## ZrGe2/CdZnTe2(001) Schottky junction
r2SCAN with HSE06 band edges results
remark: this method failed a lab check: a barrier's change between two contacts on one III–V crystal; this method failed a lab check: a barrier's change between two nitrides or other such compounds on Si or Ge
Schottky barrier to the conduction band: 0.78 eV
Schottky barrier to the valence band: 0.70 eV

## BaMgSbH (space group P3m1)
r2SCAN+rVV10 results
bulk-to-shear modulus ratio: 1.40
longitudinal sound velocity: 3.96 km s⁻¹
transverse acoustic velocity: 2.40 km s⁻¹
average elastic wave velocity vm: 2.65 km s⁻¹
θD: 268 K
amorphous limit of the lattice thermal conductivity: 0.56 W m-1 K-1

## rhombohedral Ge2SSe (space group R-3m, rhombohedral)
DFT (PBEsol) results
lowest ω_opt(Γ) (< 0 if imaginary): -84.34 cm^-1

## rhombohedral SnSe2 (space group R-3m, rhombohedral), neutral V_Se center, μ_Se at the Se-rich limit
r2SCAN+rVV10 results
energy of formation with atoms fixed at their unrelaxed positions: 1.91 eV
net magnetic moment change Δμ: 0.0 Bohr magnetons

## tetragonal Sr3FeTiO7 (space group I4mm, tetragonal)
r2SCAN+U results
current spin polarization: 100 %

## tetragonal Cs4Mg3Cl10 (space group I4/mmm, tetragonal)
HSE06 hybrid DFT results
theoretical Eg: 5.84 eV

## monoclinic BaZr(AsO4)2 (space group C2/m, monoclinic)
HSE06 hybrid DFT results
ε_inf: 2.96
RI: 1.72
birefringence magnitude: 0.010
optical reflectivity at photon energies below Eg: 0.070
electronic dipole polarizability: 18.2 Å³ per formula unit

## trigonal Sr3MgRe2N6 (space group P-3m1, trigonal)
r2SCAN meta-GGA results
magnesium electric field gradient (Vzz): -0.64 ×10²¹ V/m²
ηQ(Mg): 0.00
magnitude of e²qQ/h at the Mg site: 3.08 MHz
highest nuclear quadrupole resonance frequency of magnesium: 0.925 MHz
rhenium electric field gradient (Vzz): 42.1 ×10²¹ V/m²
ηQ(Re): 0.00

## La5Co12Al54 (space group P6/mmm), (10-11) surface, no spin
r2SCAN meta-GGA results
surface energy per unit area: 1.58 J/m²

## bixbyite In2O3 (space group Ia-3, cubic), vanadium-for-In substitution, 24d (0.28, 0, 0.25), at the defect's most favourable chemical potentials
r2SCAN with HSE06 band edges results
remark: further charges may be stable
defect formation enthalpy with the Fermi energy at midgap: -1.55 eV

## rhombohedral Ca3PtO6 (space group R-3, rhombohedral)
r2SCAN meta-GGA results
Pt 5d electron count per atom (filled states): 7.0
EF-referenced center of mass of the occupied Pt 5d partial DOS: -5.23 eV
O 2p electron count per atom (filled states): 5.1
EF-referenced center of mass of the occupied O 2p partial DOS: -2.36 eV

## Sc4AsS4 (space group I4/m)
r2SCAN meta-GGA results
average Bader volume of Sc: 10.5 Å3
average Bader volume of As: 33.0 Å3
average Bader volume of S: 26.7 Å3

## alpha-SrAl2O4
r2SCAN meta-GGA results
STH level depth: 2.46 eV
self-trapped hole (STH) binding energy: 1.027 eV

## rhombohedral Ca2LaTaO6 (space group R3, rhombohedral)
r2SCAN meta-GGA results
E_form: -3.42 eV/atom

## theta-TaN (space group P-6m2, hexagonal), conduction-band electrons
HSE06+SOC results
S (600 K, doping 1e+18 cm⁻³): 28 μV/K
S (600 K, doping 1e+19 cm⁻³): 13 μV/K
S (600 K, doping 1e+20 cm⁻³): -92 μV/K
S (600 K, doping 1e+21 cm⁻³): -75 μV/K

## mangangordonite (MnAl2(PO4)2(OH)2·8H2O)
HSE06 hybrid DFT results
size of the largest magnetic moment inside any manganese atomic sphere: 4.30 Bohr magnetons

## orthorhombic Zn4N2Se (space group Cmcm, orthorhombic)
PET-OMat-S (machine-learned potential) results
remark: without LO-TO splitting
highest Γ-point phonon frequency: 543 cm^-1

## rhombohedral Sc2GeTe (space group R-3m, rhombohedral)
r2SCAN meta-GGA results
volume: 23.4 A^3/atom

## orthorhombic Ba2SmInSe5 (space group Cmc21, orthorhombic)
vdW-DF-cx results
E_form: -1.68 eV/atom

## Pbam PbZrO3(001)/P4/nmm AgLaOS(001) heterointerface
r2SCAN+rVV10 with HSE06 band edges results
Ev(PbZrO3) - Ev(AgLaOS): -0.48 eV

## orthorhombic MgCdTe2 (space group Cmmm, orthorhombic)
r2SCAN meta-GGA results
theoretical Eg: 2.01 eV

## tetragonal Sr2CuAu3Sn4 (space group P-4m2, tetragonal)
r2SCAN meta-GGA results
strontium electric field gradient (Vzz): 2.13 ×10²¹ V/m²
ηQ(Sr): 0.01
magnitude of e²qQ/h at the Sr site: 15.7 MHz
highest nuclear quadrupole resonance frequency of strontium: 2.62 MHz
copper electric field gradient (Vzz): -1.05 ×10²¹ V/m²
ηQ(Cu): 0.00

## monoclinic Sc6C2Se3S (space group C2/m, monoclinic)
r2SCAN meta-GGA results
elastic tensor component C46: 12.9 GPa

## monoclinic KTlO (space group C2/m, monoclinic), conduction-band electrons
r2SCAN+SOC results
S (900 K, doping 1e+18 cm⁻³): -590 μV/K
S (900 K, doping 1e+19 cm⁻³): -393 μV/K
S (900 K, doping 1e+20 cm⁻³): -204 μV/K
S (900 K, doping 1e+21 cm⁻³): -62 μV/K